First-principles data

With LDA+U, we obtain for a (100)-oriented surface of ZnGdAsO (P4/nmm) (7.9 Å thick film) a net moment of 1.8 μB/atom. Calculations on In3AsS6 (P41212) with r²SCAN+rVV10 yield an energy of formation of -0.6 eV/atom. Calculations on Ti2PdIn (P4/mmm) with r2SCAN meta-GGA yield a quadrupole coupling size (Pd) of 97.4 MHz, a highest NQR line (Pd) of 29.2 MHz, a field gradient Vzz (In) of -9.29 ×10²¹ V/m², a field gradient's asymmetry (In) of 0.00, a quadrupole coupling size (In) of 173 MHz and a highest NQR line (In) of 28.9 MHz. With r2SCAN meta-GGA, we obtain for the Ba-Ni-Sn compound BaNi3Sn2 (P6_3/mmc) a field gradient Vzz (Ba) of -7.35 ×10²¹ V/m², a field gradient's asymmetry (Ba) of 0.00, a quadrupole coupling size (Ba) of 41.9 MHz, a highest NQR line (Ba) of 21.0 MHz, a field gradient Vzz (Sn) of -2.23 ×10²¹ V/m² and a field gradient's asymmetry (Sn) of 0.00.